Crystal; Symmetry; System; Functional; Seebeck coefficient at 300 K (doping 1e+18 per cm³) [μV/K]; Seebeck coefficient at 300 K (doping 1e+19 per cm³) [μV/K]; Seebeck coefficient at 300 K (doping 1e+20 per cm³) [μV/K]
ScInO3; R-3; electrons; HSE06 + SOC; -389; -200; -62